First-principles data

[PBEsol] Mn₃BeO₆ (No. 146): lowest optical phonon at the zone centre (negative if imaginary) = 249.1 cm⁻¹
[r2SCAN] Ba₄N₂HCl (No. 166), at the lattice parameters of Sr₄N₂HCl: lowest optical phonon at the zone centre (negative if imaginary) = 37.71 cm⁻¹